DFT results

Ca2Ir2Zn3Sn [Cm, monoclinic]
functional: r²SCAN
energy above hull: 66 meV/atom
cohesive energy: 3.71 eV/atom
states at Fermi level: 0.50 per eV per atom
unenhanced Sommerfeld coefficient: 9.44 mJ/(mol K²)
density: 8.08 g/cm³
formation energy with spin-orbit coupling: -0.431 eV/atom

LaMg4Si2 [P4_2/mnm, tetragonal]
functional: r²SCAN
energy above hull: 43 meV/atom
cohesive energy: 3.21 eV/atom
states at Fermi level: 0.33 per eV per atom
unenhanced Sommerfeld coefficient: 5.39 mJ/(mol K²)
density: 3.18 g/cm³

V5Si [Cmmm, orthorhombic]
functional: r²SCAN
energy above hull: 103 meV/atom
cohesive energy: 4.92 eV/atom
states at Fermi level: 0.91 per eV per atom
unenhanced Sommerfeld coefficient: 12.84 mJ/(mol K²)
density: 6.00 g/cm³

ScMgZn4 [P6/mmm, hexagonal]
functional: r²SCAN
energy above hull: 0.0 meV/atom
cohesive energy: 2.23 eV/atom
states at Fermi level: 0.47 per eV per atom
unenhanced Sommerfeld coefficient: 6.60 mJ/(mol K²)
density: 5.45 g/cm³

MgAg5Sn [C2/c, monoclinic]
functional: r²SCAN
energy above hull: 67 meV/atom
cohesive energy: 2.77 eV/atom
states at Fermi level: 0.28 per eV per atom
unenhanced Sommerfeld coefficient: 4.62 mJ/(mol K²)
density: 8.62 g/cm³
formation energy with spin-orbit coupling: -0.008 eV/atom

V5CrGa2 [I4/mmm, tetragonal]
functional: r²SCAN
energy above hull: 74 meV/atom
cohesive energy: 4.24 eV/atom
states at Fermi level: 0.57 per eV per atom
unenhanced Sommerfeld coefficient: 10.80 mJ/(mol K²)
density: 6.94 g/cm³

CaIn4SnS8 [R3m, rhombohedral]
functional: r2SCAN+rVV10
energy above hull: 105 meV/atom
cohesive energy: 3.80 eV/atom
states at Fermi level: 0.22 per eV per atom
unenhanced Sommerfeld coefficient: 7.4 mJ/(mol K²)
density: 4.20 g/cm³
formation energy with spin-orbit coupling: -0.874 eV/atom

BaCa2Au [Immm]
functional: r²SCAN
energy above hull: 83 meV/atom
cohesive energy: 2.81 eV/atom
states at Fermi level: 0.82 per eV per atom
unenhanced Sommerfeld coefficient: 7.72 mJ/(mol K²)
density: 4.63 g/cm³
formation energy with spin-orbit coupling: -0.409 eV/atom

Ca2Cu2Sn3 [C2/m, monoclinic]
functional: r²SCAN
energy above hull: 125 meV/atom
cohesive energy: 3.44 eV/atom
states at Fermi level: 0.48 per eV per atom
unenhanced Sommerfeld coefficient: 7.84 mJ/(mol K²)
density: 5.86 g/cm³
formation energy with spin-orbit coupling: -0.332 eV/atom

EuNi2B2C [I4/mmm, tetragonal]
functional: r²SCAN
energy above hull: 0.0 meV/atom
cohesive energy: 5.66 eV/atom
states at Fermi level: 0.59 per eV per atom
unenhanced Sommerfeld coefficient: 8.34 mJ/(mol K²)
density: 7.54 g/cm³

Ba3MgSn2O9 [P-3m1]
functional: r²SCAN
energy above hull: 110 meV/atom
cohesive energy: 5.01 eV/atom
states at Fermi level: 0.47 per eV per atom
unenhanced Sommerfeld coefficient: 16.5 mJ/(mol K²)
density: 6.40 g/cm³
formation energy with spin-orbit coupling: -2.343 eV/atom

MgMnTaO6 [P4_2nm, tetragonal]
functional: r2SCAN+U
energy above hull: 144 meV/atom
states at Fermi level: 0.33 per eV per atom
unenhanced Sommerfeld coefficient: 6.93 mJ/(mol K²)
density: 6.19 g/cm³
formation energy with spin-orbit coupling: -2.447 eV/atom